Hg2P2Se6 [C2/c], hydrogen interstitial by r²SCAN+rVV10 with HSE06 band edges → (+/-) transition level above the valence band 1.28 eV, (+/-) transition level below the conduction band 0.61 eV
Sr2SnS3 [C2/c] by r²SCAN + spin-orbit coupling → r2SCAN Eg w/ SOC 2.20 eV
Cs4CdBi2Cl12 [R-3m] by MS0 → directionally averaged hole effective mass (harmonic mean) 1.299 m₀
K2TlPaTe4 [P2/m] by r²SCAN+rVV10 → EFG Vzz (Tl) -2.49 ×10²¹ V/m², (Vxx − Vyy)/Vzz at the Tl site 0.78
InAs(110) (F-43m) on top of CdS(110) (F-43m) by r²SCAN+rVV10 with HSE06 band edges → VBO (film relative to the substrate) 1.39 eV
SrAuScTe3 [Pnma] by r²SCAN+rVV10 → cell volume per atom 28.6 Å³ per atom
Cu2InGaSe3S [Cm] by PET-OMat-S (machine-learned potential) → isotropic shear modulus μ (Hill approximation) 25.02 GPa, Young's modulus (Voigt–Reuss–Hill average) 65.89 GPa, highest Γ-point phonon frequency of the simulation cell 297.9 1/cm, mixing energy relative to Cu2InGaS4 and Cu2InGaSe4 in the I-42m structure 3.035 meV per atom, Poisson's ratio (Voigt–Reuss–Hill average) 0.316, longitudinal wave velocity of the polycrystalline aggregate 4.214 km s⁻¹
Y3MnAlS7 [P6_3] by r2SCAN → single-axis rms displacement u_rms (Y, 298 K) 0.092 Å, single-axis rms displacement u_rms (Mn, 298 K) 0.098 Å, single-axis rms displacement u_rms (Al, 298 K) 0.087 Å, single-axis rms displacement u_rms (S, 298 K) 0.089 Å
C8H4N4O2Pb [C222_1] by r²SCAN+rVV10 shifted to the HSE06 gap → lowest photon energy with direct absorption coefficient α_dir ≥ 1 μm⁻¹ 4.62 eV, calculated energy difference ΔE (absorption onset minus band gap) 0.05 eV, lowest photon energy with direct absorption coefficient α_dir ≥ 10 μm⁻¹ 4.66 eV, 589 nm absorption coefficient due to k-conserving transitions 0.00 per μm, ideal solar cell efficiency for a 0.5 μm thick absorber with direct absorption only 0.0 %
Ga2Te5 [Cmc2_1] by HSE06 + spin-orbit coupling → intrinsic carrier concentration at 600 K 2.3e+15 cm^-3, intrinsic carrier concentration at 900 K 1.8e+17 cm^-3
Tb2OsB6 [Pbam] by r2SCAN → absorptive part of the interband relative permittivity at 0.5 eV 15, absorptive part of the interband relative permittivity at 0.75 eV 11, absorptive part of the interband relative permittivity at 1 eV 11, absorptive part of the interband relative permittivity at 1.25 eV 11, absorptive part of the interband relative permittivity at 1.5 eV 14, absorptive part of the interband relative permittivity at 2 eV 14
Ti3In2Al [P4/mmm] by r2SCAN → elastic stiffness constant C11 211 GPa, elastic stiffness constant C12 51.6 GPa, elastic stiffness constant C13 66.4 GPa, elastic stiffness constant C33 180 GPa, elastic stiffness constant C44 86.9 GPa, elastic stiffness constant C66 44.8 GPa